Calculated properties

Sr4S3O (Pm-3m, #221) | DFT-PBE (remark: doubtful: the cell and its end members may not have kept one structure) | formation energy referenced to the Fm-3m phases of SrO and SrS 145.3 meV per atom